DFT results

r2SCAN+U run on Ni3O4 (space group C2/m, #12) finished: volume of the unit cell (28 atoms) = 275.5 Å³